crystal, space group, case, theory, result, experiment
BaSc₂S₄, Pnma, for T = 300 K, DFT-r2SCAN, phonon thermal conductivity along the a axis 2.7 W/m·K; lattice thermal conductivity along the b axis 5.3 W/m·K; phonon thermal conductivity parallel to c 2.3 W/m·K, -
AgCd2AlTe4, I-42m, at 300 K, r2SCAN+rVV10, phonon thermal conductivity along the a axis 2.1 W/m·K; lattice thermal conductivity along the b axis 2.1 W/m·K; phonon thermal conductivity parallel to c 2.1 W/m·K, -
CuO, P42/mmc, at 300 K, DFT-r2SCAN, phonon thermal conductivity along the a axis 62 W/m·K; lattice thermal conductivity along the b axis 62 W/m·K; phonon thermal conductivity parallel to c 35 W/m·K, "CuO (C2/c): thermal conductivity 17.7 W/(m K) (ceramic, 311 K, bulk density 6.76 g/cm3), thermal conductivity 17.6 W/(m K) (300 K)"
Au3SbS3, R3c, at 300 K, DFT-r2SCAN, phonon thermal conductivity 1.0 W/m·K; lattice thermal conductivity κ_pure of isotopically pure material 1.0 W/m·K; phonon thermal conductivity for a grain size of 100 nm 0.81 W/m·K; lattice heat diffusivity 0.62 mm²/s; C_V per unit volume 1.67 MJ/(m³ K); heat-capacity-weighted anharmonic phonon linewidth as a percentage of frequency 1.4, -